Computed values

According to HSE06, N on O's site next to Sr on La's site in hexagonal La2O3 [P-3m1] (remark: the host may rearrange around N_O–Sr_La(0)) has an E_b (neutral pair from neutral constituents, positive means attraction) of 1.46 eV.
According to HSE06, the Cu(i)-Al(Si) associate in alpha-quartz SiO2 [P3_221] (remark: the host may rearrange around Al_Si–Cu_i(-2); the host may rearrange around Cu_i(-1)) has an E_b (Fermi energy at the conduction band edge, positive means attraction) of -0.41 eV.